Calculations on BaBr6Ni in R-3m with GGA-PBEsol yield a density of states within about 0.2 eV of the Fermi energy of 0.360 states/eV per atom, a Voigt–Reuss–Hill shear modulus of 11.54 GPa, a Hill-averaged Young's modulus of 29.89 GPa, an elastic constant C11 of 30.21 GPa, an elastic constant C12 of 14.78 GPa and an elastic constant C13 of 21.21 GPa.